We ran r²SCAN on LuFe4Al8 (I4/mmm) and found that its electrons per atom (filled shells, Al 3p) is 2.3 and its band centre from the Fermi level (filled shells, Al 3p) is -3.90 eV.
When ZrNbB3 (Cmcm) is calculated with r²SCAN, the electrons per atom (filled shells, Zr 4d) is 3.0, the band centre from the Fermi level (filled shells, Zr 4d) is -3.75 eV, the electrons per atom (filled shells, Nb 4d) is 4.1, the band centre from the Fermi level (filled shells, Nb 4d) is -2.97 eV, the electrons per atom (filled shells, B 2p) is 2.5 and the band centre from the Fermi level (filled shells, B 2p) is -4.55 eV.
When Ba8Zn2Ga (C2/m) is calculated with r²SCAN, the electrons per atom (filled shells, Ba 5p) is 6.0, the band centre from the Fermi level (filled shells, Ba 5p) is -14.45 eV, the electrons per atom (filled shells, Zn 3d) is 10, the band centre from the Fermi level (filled shells, Zn 3d) is -7.01 eV, the electrons per atom (filled shells, Ga 4s) is 1.7 and the band centre from the Fermi level (filled shells, Ga 4s) is -5.45 eV.
We ran r²SCAN on Pd3Zn5 (Fmmm) and found that its electrons per atom (filled shells, Pd 4d) is 9.6, its band centre from the Fermi level (filled shells, Pd 4d) is -3.38 eV, its electrons per atom (filled shells, Zn 3d) is 10 and its band centre from the Fermi level (filled shells, Zn 3d) is -7.68 eV.
When PtAu2Sn2Bi2 (C2/m) is calculated with r²SCAN, the electrons per atom (filled shells, Sn 5p) is 2.5, the band centre from the Fermi level (filled shells, Sn 5p) is -3.62 eV, the electrons per atom (filled shells, Bi 6s) is 1.9, the band centre from the Fermi level (filled shells, Bi 6s) is -10.98 eV, the electrons per atom (filled shells, Bi 6p) is 3.1 and the band centre from the Fermi level (filled shells, Bi 6p) is -2.95 eV.
We ran r²SCAN+rVV10 on C12H16N4Na (C2/c) and found that its electrons per atom (filled shells, C 2p) is 2.5, its band centre from the valence band top (filled shells, C 2p) is -6.85 eV, its electrons per atom (filled shells, N 2p) is 3.6, its band centre from the valence band top (filled shells, N 2p) is -6.03 eV, its electrons per atom (filled shells, H 1s) is 0.6 and its band centre from the valence band top (filled shells, H 1s) is -7.78 eV.
We ran r²SCAN on Ba2(PO4)I (P21/c) and found that its electrons per atom (filled shells, I 5p) is 5.7 and its band centre from the valence band top (filled shells, I 5p) is -0.59 eV.
We ran r²SCAN on Ca5ZnO6 (C2/m) and found that its electrons per atom (filled shells, Zn 3d) is 10, its band centre from the valence band top (filled shells, Zn 3d) is -4.46 eV, its electrons per atom (filled shells, O 2p) is 5.4 and its band centre from the valence band top (filled shells, O 2p) is -1.10 eV.